Al2BaSiS6 [P1]
functional: r2SCAN shifted to the HSE06 gap
refractive index at 589 nm at 24° to the c axis: 2.24
refractive index at 589 nm in a direction 41° from the a axis: 2.25
refractive index at 589 nm in a direction 60° from the a axis: 2.28

MgZnSeS [P3m1], electrons
functional: r2SCAN+SOC
S (300 K, doping 1e+18 cm⁻³): -278 μV/K
S (300 K, doping 1e+19 cm⁻³): -110 μV/K
S (300 K, doping 1e+20 cm⁻³): -29 μV/K